We ran r2SCAN on ZrPt3 in contact with gallium arsenide (110) and found that its interfacial energy is 0.80 J/m2.
When Al6 Co1 Ge2 in P-62m, #189 is calculated with r2SCAN, the number of 3d electrons per cobalt atom in filled states is 8.1, the E_F-referenced center of mass of the occupied Co 3d partial DOS is -2.21 eV, the number of 3p electrons per aluminum atom in filled states is 1.9, the E_F-referenced center of mass of the occupied Al 3p partial DOS is -4.79 eV, the number of 4s electrons per germanium atom in filled states is 1.3 and the E_F-referenced center of mass of the occupied Ge 4s partial DOS is -8.83 eV.
We ran PBE on In2 Na2 S6 Si1 in Cc, #9 and found that its E_form is -0.86 eV per atom.
When Ga2 Hf1 Pd1 in Pnma, #62 is calculated with r2SCAN, the mean Bader basin volume V_Bader of Hf is 14.8 Å³, the mean Bader basin volume V_Bader of Pd is 18.8 Å³ and the mean Bader basin volume V_Bader of Ga is 15.9 Å³.
We ran LDA on Cd3 Mg1 S3 Te1 in P3m1, #156 (remark: doubtful: it includes the strain energy of another functional's geometry) and found that its E_form is -0.75 eV per atom.
When NiCu7 in Fm-3m is calculated with r2SCAN, the density of electronic states at ε_F is 0.30 per eV per atom.
We ran PBEsol on C3 Mo2 Nb2 in C2/m, #12 and found that its theoretical E_gap is 0.00 eV.
We ran r2SCAN on Mg1 Ru2 Sn1 in Fm-3m, #225 and found that its Ru 4d PDOS at E_F (states/eV/Ru atom) is 1.46, its Sn 5s PDOS at E_F (states/eV/Sn atom) is 0.034 and its Sn 5p PDOS at E_F (states/eV/Sn atom) is 0.19.
When As2 Ba2 Mn3 O2 in I4/mmm, #139 is calculated with r2SCAN, the As quadrupolar coupling constant C_Q (absolute value) is 8.65 MHz, the highest nuclear quadrupole resonance frequency of arsenic is 4.37 MHz, the main component V_zz of the EFG tensor at O is 5.01 ×10²¹ V/m², the EFG asymmetry parameter η at the O site is 0.73, the O quadrupolar coupling constant C_Q (absolute value) is 3.10 MHz and the highest nuclear quadrupole resonance frequency of oxygen is 0.858 MHz.
When non-crystalline lanthanum silicon oxynitride (Si/(La+Si) = 0.12, N/(N+O) = 0.18) is calculated with r²SCAN+rVV10 (remark: a learned potential made the glass), the κ_min (Cahill-Pohl, 300 K) is 0.68 W/m·K, the high-temperature minimum thermal conductivity (Cahill model) is 0.73 W/m·K, the P-wave velocity V_P is 4.34 km/s and the transverse speed of sound is 2.18 km/s.
We ran r2SCAN on Ca1 O6 V2 in C2/m, #12 (uniaxial strain ε = -0.5% along [001]) and found that its min. optical phonon freq. at Γ (imag. as negative) is 114.5 cm^-1, its ⟨ε_∞⟩ is 3.741 and its polarization-averaged long-wavelength refractive index is 1.934.
We ran r2SCAN on hcp Dy(10-11) surface in P6_3/mmc, #194 (top layer Dy, then Dy) and found that its WF is 3.14 eV. Experiment gives Dy (P63/mmc) a work function of 3.25 eV (polycrystal).